formula; space group; theory; result
CuBC₄N₄; P4̄3m; revTPSS; "cell volume V (Z = 1) 160.8 Å³; volume per atom 16.08 Å³"
Y₄AsSe₃; I4/mmm; r2SCAN; "cell volume V (16 atoms) 385.3 Å³; volume per atom 24.08 Å³"